Computed values

Re3MoS4Te4 (R3m); r²SCAN; conventional cell volume (hexagonal axes) 788.2 Å³; number of atoms in the cell 36; volume per atom 21.90 Å³
Ni4Pt2P (P4/mmm); r²SCAN; cell volume 87.36 Å³; number of atoms in the cell 7
InCuAg2 (#47); HISS; unit-cell volume 68.77 Å³; number of atoms in the cell 4
Ba2P2S6 (P21/c); r2SCAN+rVV10; volume of the conventional unit cell 510.0 Å³; number of atoms in the cell 20; volume per atom 25.50 Å³